{"compound": "C2 Hf1 Nb1", "space_group": "#123", "method": "DFT (PBE)", "volume of the unit cell [Å³]": 47.72, "number of atoms in the cell": 4}
{"compound": "Na4 O6 Te1 Zn1", "space_group": "#5", "method": "r2SCAN meta-GGA", "volume of the unit cell (24 atoms) [Å³]": 275.0}
{"compound": "Al1 Ga2 Ir3", "space_group": "#123", "method": "HSE06 hybrid DFT", "volume of the unit cell [Å³]": 81.76, "number of atoms in the cell": 6}
{"compound": "Br4 I2 Tl2 U1", "space_group": "#12", "method": "r2SCAN+U", "volume of the unit cell [Å³]": 706.1, "number of atoms in the cell": 18, "volume per atom [Å³]": 39.23}
{"compound": "triclinic calcium arsenate fluoride apatite", "method": "r2SCAN meta-GGA", "volume of the unit cell (42 atoms) [Å³]": 560.3}
{"compound": "Hg3 Se1 Te2", "space_group": "#164", "method": "MACE-MPA-0 (machine-learned potential)", "volume of the unit cell (Z = 1) [Å³]": 167.2}
{"compound": "Al4 Ni2 Pt1 Ti1", "space_group": "#160", "method": "SevenNet-0 (machine-learned potential)", "volume of the unit cell (hexagonal axes) [Å³]": 327.3, "number of atoms in the cell": 24}
{"compound": "Ti4Rh3Au5", "space_group": "C2/m", "method": "HSE06 hybrid DFT", "volume of the unit cell [Å³]": 377.7, "number of formula units Z": 2}
{"compound": "Co1 Fe1 Pd1", "space_group": "#107", "method": "EAM (force field)", "remark": "doubtful: it relaxed to a cell whose proportions differ from the given one's by over 8%", "volume of the unit cell [Å³]": 75.72, "number of formula units Z": 2}
{"compound": "Ge1 Li2 Pt1", "space_group": "#216", "method": "r2SCAN meta-GGA", "volume of the unit cell (16 atoms) [Å³]": 215.8, "volume per atom [Å³]": 13.49}
{"compound": "half-Heusler MnNiSb", "space_group": "F-43m", "method": "DFT (PBE)", "volume of the unit cell [Å³]": 206.3, "number of formula units Z": 4, "volume per atom [Å³]": 17.19}
{"compound": "C24 F16 N2", "space_group": "#14", "method": "r2SCAN+D3(BJ)", "volume of the unit cell [Å³]": 985.7, "number of atoms in the cell": 84}
{"compound": "tungsten phosphide (WP)", "space_group": "#194", "method": "PET-MAD-S 1.6 (machine-learned potential)", "volume of the unit cell [Å³]": 58.05, "number of atoms in the cell": 4, "volume per atom [Å³]": 14.51}
{"compound": "Ca2 Ir1 N2 Rh1", "space_group": "#47", "method": "DFT-LDA", "volume of the unit cell [Å³]": 90.88, "number of atoms in the cell": 6}
{"compound": "Ba1 F8 W1", "space_group": "#2", "method": "r2SCAN meta-GGA", "volume of the unit cell [Å³]": 302.4, "number of atoms in the cell": 20}
{"compound": "Al3 Sc2 Zn1", "space_group": "#166", "method": "DFT (PBEsol)", "volume of the unit cell (hexagonal axes, Z = 3) [Å³]": 311.5}
{"compound": "Li1 Sb1 Se2", "space_group": "#11", "method": "PET-OMat-S+D3(BJ) (machine-learned potential)", "remark": "doubtful", "volume of the unit cell (8 atoms) [Å³]": 181.6}
{"compound": "C2H8ClN", "space_group": "#12", "method": "PET-MAD-S 1.6+D3(BJ) (machine-learned potential)", "volume of the unit cell [Å³]": 449.0, "number of formula units Z": 4}
{"compound": "Hf2SnO6", "space_group": "Pbcn", "method": "r2SCAN meta-GGA", "volume of the unit cell [Å³]": 437.4, "number of atoms in the cell": 36}
{"compound": "LiBC", "space_group": "P63/mmc", "method": "r2SCAN meta-GGA", "volume of the unit cell (Z = 2) [Å³]": 45.44}
{"compound": "Co7Pt", "space_group": "Immm", "method": "DFT (PBEsol)", "volume of the unit cell (Z = 2) [Å³]": 178.0}
{"compound": "Ac1 F4 K1", "space_group": "#123", "method": "r2SCAN meta-GGA", "volume of the unit cell (Z = 1) [Å³]": 109.9}
{"compound": "Pd7 Se1", "space_group": "#225", "method": "HSE06 hybrid DFT", "volume of the unit cell [Å³]": 488.0, "number of atoms in the cell": 32}
{"compound": "Mn12 P7 Sm2", "space_group": "#174", "method": "DFT (PBE)", "volume of the unit cell (Z = 1) [Å³]": 273.4}